Within r²SCAN, RaOsO₃ (P6₃/mmc) is found to have a formation energy from the elements of -1.87 eV per atom. Within r²SCAN, Rb₂Tl₄O₇ (P-31m) is found to have a formation energy from the elements of -0.97 eV per atom. Within r²SCAN, Ba₂Ag₃InGa₄ (P-4m2) is found to have a formation energy from the elements of -0.35 eV per atom. A statistically disordered mixed crystal of YₓSr₁₋ₓSi (x = 0.233) (Cmcm) was studied in r²SCAN, where its formation energy from the elements equals -0.57 eV per atom. Within r²SCAN, YCr2SiP (I4mm) (remark: not the ground state) is found to have a formation energy from the elements of -0.65 eV per atom. Ca₄ThIr (I4/m) was studied in r²SCAN, where its formation energy from the elements equals -0.26 eV per atom. Ba4AgAuO4F2 (C2/m) was studied in r²SCAN, where its formation energy from the elements equals -2.50 eV per atom. KHgAs (P6₃/mmc) was studied in r2SCAN+rVV10, where its formation energy from the elements equals -0.45 eV per atom.